Calculated properties

Bi4Zn2Sr2CaBa in #8; DFT-HSE06; conventional cell volume: 683.7 Å³; number of formula units Z: 2; volume per atom: 34.18 Å³
CsCl-type RuV; DFT-r2SCAN; conventional cell volume (2 atoms): 26.74 Å³